monoclinic ordered Cd0.5Zn0.5Se in #8, Se_Cd defect, site 2a at 0 0 0 | r2SCAN+rVV10 with HSE06 band edges | emission linewidth at 300 K for electron capture by the +1 charge state 0.41 eV